Within GGA-PBEsol, Li₇Mg₅Ni₄Ag₂ (Cm) is found to have a conventional cell volume of 533.3 Å³, a number of formula units Z of 2 and a volume per atom of 14.81 Å³.

MgSc₄Zr (P4/mmm) was studied in r²SCAN, where its volume of the unit cell (Z = 1) equals 144.6 Å³.